## FeIn2AlO6 [P-6m2]
r²SCAN+U results
net magnetic moment μ: 0.0 μB/atom

## Ba3SSr [Pm-3m, no. 221]
r²SCAN+rVV10 results
average net Bader charge per Ba atom: 0.80 e
average net Bader charge per Sr atom: -0.84 e
average net Bader charge per S atom: -1.54 e

## Ga5PaPd [P4/mmm, no. 123]
r²SCAN results
calculated density: 8.82 g/cm³
signed distance to the hull of all other phases (positive above): -32 meV atom⁻¹
E_coh: 3.98 eV atom⁻¹
DOS at EF: 0.34 per eV per atom

## Bi2ZnTiO6 [C2/m]
r²SCAN+D4 results
volume: 16 Å^3/atom

## MgZn3S4 [I-42m]
HSEsol results
ΔHf: -1.1 eV atom⁻¹

## BiScO3 [R3c], at 300 K
r²SCAN results
median mean free path Λ of thermal energy carriers: 33 nm
median group speed of heat-conducting phonon modes: 2.3 km/s
median relaxation time τ of the heat carriers: 13 ps

## KZC [Pna2_1, no. 33], (0 1 0)-oriented surface, K termination above 2 Cl
r²SCAN+rVV10 results
directionally averaged tensile surface stress: 0.0 N/m

## alpha-nickel molybdate, +1.6% biaxial strain in the (001) plane
GGA-PBEsol results
remark: doubtful
orientationally averaged effective hole mass (harmonic average): 1.417 mₑ

## NbRu3Ti2 [P4/mmm, no. 123], on the lattice of ZrTi2Ru3
GGA-PBEsol results
lowest optical phonon frequency at Γ (imaginary shown as negative): 99.42 cm^-1

## SrCaSn(PO4)2 [P21/m]
r²SCAN results
C44: 6.6 GPa
C55: 4.3 GPa
C66: 23.5 GPa
C15: 0.3 GPa
C25: 2.4 GPa
C35: 7.1 GPa

## Br6CdRb4 [R-3c, no. 167], (11-20)-oriented surface
r²SCAN results
E_surf: 0.1 J/m^2

## W2NiAl3 [R-3m], -1.5% uniaxial strain along [0001]
EAM (force field) results
remark: doubtful: it relaxed to a cell whose proportions differ from the given one's by over 8%
lowest optical phonon frequency at Γ (imaginary shown as negative): 62.60 cm^-1

## AlGe5La12 [Immm, no. 71]
r²SCAN results
paramagnetic Curie–Weiss temperature: 6.2 K

## MnSc2PuO8 [Cmmm]
r²SCAN results
volume: 12 Å^3/atom

## CaO4Y2 [Cmcm, no. 63], O_i defect
HSE results
charge-state transition level (+/0) referenced to the VBM: 0.62 eV
charge-state transition level (+/0) under the CBM: 4.10 eV
charge-state transition level (0/2-) referenced to the VBM: 2.88 eV
charge-state transition level (0/2-) under the CBM: 1.84 eV

## AgPS4Zn [Pna2_1, no. 33]
r²SCAN results
electron occupation of the 4d subshell per silver atom: 9.9
mean energy of the filled silver 4d states measured from the valence band edge: -2.76 eV
electron occupation of the 3d subshell per zinc atom: 10
mean energy of the filled zinc 3d states measured from the valence band edge: -6.54 eV
electron occupation of the 3p subshell per phosphorus atom: 2.8
electron occupation of the 3p subshell per sulfur atom: 4.7

## NbPt2 [Fd-3m]
HSE results
bulk modulus B: 268 GPa

## MnNbSb [F-43m, no. 216]
r²SCAN results
bulk modulus B: 110 GPa

## CuNi2O6Te [P1, no. 1]
r²SCAN+U and HSE06 results
wavenumber of the most intense infrared band: 478 cm^-1
integrated intensity of the strongest infrared absorption band: 982 km/mol
total infrared absorption intensity: 5860 km/mol
max. polar LO freq.: 730 cm^-1

## IrRu5V2 [Amm2, no. 38]
r²SCAN results
T_MFA: 269 K

## Bi2CuO4 [I4/mmm]
r²SCAN results
shortest Cu–O distance: 1.96 Å
shortest Bi–O distance: 2.34 Å

## TiAuZn2 [F-43m]
r²SCAN results
absorption cross section per particle volume (C_abs/V) for a small sphere immersed in water, 400 to 700 nm: 14 μm²/μm³
absorption cross section per particle volume (C_abs/V) for a small sphere immersed in water, 700 to 1350 nm: 5.5 μm²/μm³

## a-Ge0.24Sb0.13Te0.63
r²SCAN+rVV10 results
remark: a learned potential made the glass; its conductivities tend to be high
Cahill-Pohl minimum thermal conductivity at 300 K: 0.25 W/mK
Cahill–Pohl κ_min in the high-temperature limit: 0.26 W/mK
longitudinal speed of sound: 2.31 km/s
transverse sound speed cT: 1.23 km/s

## Ca0.25Y0.75TiO3 [Pnma, no. 62], configurationally random alloy
r²SCAN+U results
mixing enthalpy ΔH_mix: 0.9 meV atom⁻¹
interaction parameter Ω: 0.025 eV per shared site
total spin moment per atom: 0.15 μB/atom
calculated density: 4.97 g/cm³
unit-cell volume increase over the Vegard value: 0.1 %